| compound | symmetry | method | remark | energy of formation [eV/atom] |
|---|---|---|---|---|
| In2Pd3Ge | No. 191 | HSE06 | - | -0.47 |
| Sc4PSe3 | No. 139 | r²SCAN | - | -1.83 |
| ordered W0.5Mo0.5S2 | No. 51 | HSE06+D3 | - | -0.94 |
| CoSF | No. 156 | RPA@PBEsol | doubtful: it includes the strain energy of another functional's geometry | -1.05 |
| Cs3AgMn2Cl9 | P-3m1 | r²SCAN+U+rVV10 | - | -1.77 |
| Hf6N | No. 148 | r²SCAN | - | -0.61 |
| Ti4C2GeZn | No. 187 | WC | doubtful: it includes the strain energy of another functional's geometry | -0.76 |
| Au4RhRu3 | No. 21 | PET-OMat-S (machine-learned potential) | - | 0.35 |